Task: estimate the r²SCAN+rVV10 result for Zr2CBi2 (R-3m).
Answer: net magnetic moment 0.00 μB/formula unit

Task: estimate the r²SCAN+rVV10 result for CF4 (I-43m).
Answer: total spin moment per formula unit 0.00 μB

Task: estimate the r2SCAN result for Ag4Al (I4/m).
Answer: net magnetic moment 0.00 μB/formula unit

Task: estimate the PBE result for WC-type VN.
Answer: total spin moment 0.00 μB per formula unit

Q: What does r2SCAN give for ScSi (Fm-3m)?
A: The net moment is 0.00 μB/formula unit.

Task: estimate the r2SCAN result for CoAu2Ga6 (Immm).
Answer: magnetic moment 0.00 μB per formula unit

Task: estimate the r2SCAN result for LiCaN (Pnma).
Answer: total magnetic moment 0.00 μB per formula unit

Q: What does r²SCAN+rVV10 give for defect chalcopyrite HgAl2Se4?
A: The net moment is 0.00 μB/formula unit.

Q: What does r2SCAN give for CaTi3Bi4 (Fmmm)?
A: The net moment per formula unit is 0.00 μB.

Q: What does r2SCAN give for NbRhSn (F-43m)?
A: The magnetic moment is 0.00 μB/formula unit.

Q: What does optB86b-vdW give for MgIn2GeN4 (I-42m)?
A: The total magnetic moment is 0.00 μB/formula unit.

Task: estimate the r2SCAN result for Co4Mn3Fe (Im-3m) (remark: another spin order may be lower).
Answer: total magnetic moment 17.15 μB per formula unit

Task: estimate the PBE+U result for NiAs3O9 (Cc) (remark: another spin order may be lower).
Answer: magnetic moment per formula unit 3.00 μB

Q: What does r²SCAN+U give for 9R-BaMnO3?
A: The total magnetic moment per formula unit is 0.00 μB.

Q: What does r2SCAN give for NaYCrO4 (Pbcm) (remark: another spin order may be lower)?
A: The total magnetization per formula unit is 2.00 Bohr magnetons.

Q: What does PBE give for MnCoB8 (P2/m)?
A: The magnetic moment per formula unit is 1.09 μB.

Task: estimate the r²SCAN+rVV10 result for KLiBe2F6 (P-1).
Answer: magnetic moment 0.00 μB/formula unit

Task: estimate the r²SCAN+rVV10 result for LaCuSiTe4 (P4/nmm).
Answer: total spin moment 0.00 μB/formula unit

Q: What does PBEsol give for CoNi7B4 (Cmm2) (remark: another spin order may be lower)?
A: The total spin moment per formula unit is 0.67 μB.

Task: estimate the r²SCAN+rVV10 result for MoReS3Cl (P-1).
Answer: magnetic moment 0.00 μB per formula unit

Q: What does r2SCAN give for La2B3C2 (Cmmm)?
A: The total spin moment is 0.00 μB per formula unit.

Task: estimate the PBE+D3 result for L12 Fe3Pt.
Answer: net moment per formula unit 8.26 μB

Q: What does PBE give for Ta5Sb4 (I4/m)?
A: The total magnetic moment is 0.00 μB per formula unit.

Task: estimate the r2SCAN result for Li2NiGe2 (P4/mbm).
Answer: magnetic moment 0.00 μB/formula unit